MgIn2ZrN4 [#121] by r2SCAN+D3(BJ)-ATM -> lowest optical-branch frequency at the BZ center (negative for an imaginary mode) 134.0 cm^-1, average ε_∞ 6.081, isotropically averaged refractive index n(λ → ∞) 2.466, signed birefringence (n_ε − n_ω) 0.033
Zn2Pb2Bi3As [#5] by PBEsol -> lowest optical-branch frequency at the BZ center (negative for an imaginary mode) 22.76 cm^-1
YBiOS2 [#46] by PBEsol -> lowest optical-branch frequency at the BZ center (negative for an imaginary mode) 64.63 cm^-1, average ε_∞ 10.13, isotropically averaged refractive index n(λ → ∞) 3.183
WMn4 [#87] by MACE-MPA-0 (machine-learned potential) (remark: doubtful: it relaxed to a cell whose proportions differ from the given one's by over 8%) -> lowest optical-branch frequency at the BZ center (negative for an imaginary mode) 83.86 cm^-1
YScZnAg [F-43m] by PBEsol -> lowest optical-branch frequency at the BZ center (negative for an imaginary mode) 80.84 cm^-1
ordered AlP0.5As0.5 [#115] by PBEsol -> lowest optical-branch frequency at the BZ center (negative for an imaginary mode) 113.3 cm^-1, κ_l,avg (300 K) 50.87 W m⁻¹ K⁻¹, 300 K lattice thermal conductivity (LTC) transverse to the c axis 53.85 W m⁻¹ K⁻¹, lattice thermal conductivity in the c direction at 300 K 44.91 W m⁻¹ K⁻¹, average lattice thermal conductivity of the isotopically pure crystal at 300 K 50.87 W m⁻¹ K⁻¹
V6Mo3ZnSn2 [Immm], on the lattice of V6Mo3Al2Zn by r2SCAN -> lowest optical-branch frequency at the BZ center (negative for an imaginary mode) -64.01 cm^-1
Sc2ZnGeO6 [#146], +5.4% [11-20]/[1-100] shear strain by PBEsol -> lowest optical-branch frequency at the BZ center (negative for an imaginary mode) 104.5 cm^-1, average ε_∞ 4.725, isotropically averaged refractive index n(λ → ∞) 2.174
RbAgZnS2 [#15] by BEEF-vdW -> lowest optical-branch frequency at the BZ center (negative for an imaginary mode) 21.44 cm^-1
SC16 GaAs, +3% [001] uniaxial strain by SevenNet-l3i5 (machine-learned potential) -> lowest optical-branch frequency at the BZ center (negative for an imaginary mode) 58.52 cm^-1